First-principles data

According to r2SCAN, PdGaSb (F$\bar{4}$3m) has an energy above hull of 117 meV/atom, a cohesive energy of 3.50 eV/atom, a states at Fermi level of 0.32 per eV per atom, an unenhanced Sommerfeld coefficient of 2.28 mJ/(mol K²), a density of 8.07 g/cm³ and a formation energy with spin-orbit coupling of -0.337 eV/atom.

According to r2SCAN, SrPdZn6 (P4/mmm) has an energy above hull of 117 meV/atom, a cohesive energy of 2.08 eV/atom, a states at Fermi level of 0.46 per eV per atom, an unenhanced Sommerfeld coefficient of 8.56 mJ/(mol K²) and a density of 6.46 g/cm³.

At the r2SCAN level, Zr$_{2}$MnZn$_{6}$ (P$\bar{3}$m1) shows an energy above hull of 50 meV/atom, a cohesive energy of 2.85 eV/atom, a states at Fermi level of 0.52 per eV per atom, an unenhanced Sommerfeld coefficient of 10.98 mJ/(mol K²) and a density of 7.25 g/cm³.

According to r2SCAN, Cu2ZnO4 (R3m) has an energy above hull of 85 meV/atom, a cohesive energy of 3.79 eV/atom, a states at Fermi level of 0.43 per eV per atom, an unenhanced Sommerfeld coefficient of 7.07 mJ/(mol K²) and a density of 6.00 g/cm³.

According to r2SCAN, Sr$_{10}$Pd (C2/m) has an energy above hull of 0.0 meV/atom, a cohesive energy of 2.16 eV/atom, a states at Fermi level of 0.58 per eV per atom, an unenhanced Sommerfeld coefficient of 15.1 mJ/(mol K²) and a density of 2.83 g/cm³.

At the r2SCAN level, Ta$_{6}$W$_{3}$Ru (P2$_{1}$/m) shows an energy above hull of 13 meV/atom, a cohesive energy of 7.98 eV/atom, a states at Fermi level of 0.52 per eV per atom, an unenhanced Sommerfeld coefficient of 12.3 mJ/(mol K²), a density of 17.21 g/cm³ and a formation energy with spin-orbit coupling of -0.186 eV/atom.

According to r2SCAN, Ni$_{3}$VTe$_{2}$Se$_{2}$ (Cmm2) has an energy above hull of 74 meV/atom, a cohesive energy of 3.92 eV/atom, a states at Fermi level of 0.52 per eV per atom, an unenhanced Sommerfeld coefficient of 9.92 mJ/(mol K²), a density of 6.15 g/cm³ and a formation energy with spin-orbit coupling of -0.385 eV/atom.

According to r2SCAN, Au3Zn8 (C2/m) has an energy above hull of 31 meV/atom, a cohesive energy of 2.16 eV/atom, a states at Fermi level of 0.17 per eV per atom, an unenhanced Sommerfeld coefficient of 4.3 mJ/(mol K²), a density of 11.33 g/cm³ and a formation energy with spin-orbit coupling of -0.167 eV/atom.